DFT (r2SCAN) predicts that Ta2NaKO6 (P4/mmm) has an in-plane (ab) electron effective mass of 0.45 mₑ and an electron effective mass along [001] of 0.47 mₑ.